- Sm2CoScO6 in P21/c, H interstitial (H_i): r²SCAN with HSE06 band edges (remark: 4f levels left out) (+1/0) defect level above the top of the valence band 3.01 eV, donor ionization energy (+1/0) 1.29 eV
- 4H-SiC, Sc-vacancy pair (Sc_Si–V_Si): hybrid DFT (HSE06) (remark: Sc_Si–v_Si(-1) can rearrange into a lower defect; Sc_Si–v_Si(-2) can rearrange into a lower defect; Sc_Si–v_Si can rearrange into a lower defect) (-1/-2) defect level above the top of the valence band 1.99 eV, (-1/-2) defect level below the bottom of the conduction band 1.15 eV
- MgCd3Te4 in I-42m, F at the Te position (F_Te): r²SCAN+rVV10 with HSE06 band edges (+1/-1) defect level above the top of the valence band 1.35 eV, (+1/-1) defect level below the bottom of the conduction band 0.66 eV
- C2H10As2N2O4 in C2/c, Cl on O's site, site 8f at 0.2 0.1 0.2: r²SCAN+rVV10 with HSE06 band edges (+1/0) defect level above the top of the valence band 2.04 eV, donor ionization energy (+1/0) 2.72 eV, acceptor ionization energy (0/-1) 2.13 eV, (0/-1) defect level below the bottom of the conduction band 2.64 eV